Computed values

GaTiN$_2$ (space group P4/mmm, No. 123); r²SCAN (remark: doubtful: the cell and its end members may not have kept one structure); ΔE$_{mix}$ vs. Fm$\bar{3}$m GaN and Fm$\bar{3}$m TiN 156.5 meV/atom